First-principles data

r2SCAN+rVV10 gives CaBiSe$_2$F [P4/nmm, No. 129] (calculated at 300 K) an a-axis phonon thermal conductivity κ$_{ph}$ of 3.5 W/mK, a lattice thermal conductivity along the b axis of 3.5 W/mK and a c-axis lattice thermal conductivity of 0.72 W/mK.

r2SCAN predicts that ZnNbO₃F [C2/m] (at 300 K) has an a-axis phonon thermal conductivity κ$_{ph}$ of 3.3 W/mK, a lattice thermal conductivity along the b axis of 6.4 W/mK and a c-axis lattice thermal conductivity of 5.4 W/mK.

r2SCAN gives AlGeP [P3m1, No. 156] (calculated at 600 K) a lattice thermal conductivity of 21 W/mK, an isotopically pure lattice thermal conductivity of 22 W/mK, a lattice thermal conductivity at a grain size of 100 nm of 11 W/mK, a phonon thermal diffusivity D$_{ph}$ of 11 mm²/s, a C$_V$ of 1.86 MJ/(m³ K) and an anharmonic phonon line width in % of frequency (heat-capacity-weighted average) of 0.85.

r2SCAN gives SrPtRuO$_6$ [P312, No. 149] (calculated at 600 K) (remark: metallic, and in good metals electrons carry most of the heat; the lattice part leaves out scattering by electrons, so may be too high) an a-axis phonon thermal conductivity κ$_{ph}$ of 3.4 W/mK, a lattice thermal conductivity along the b axis of 3.4 W/mK and a c-axis lattice thermal conductivity of 1.5 W/mK.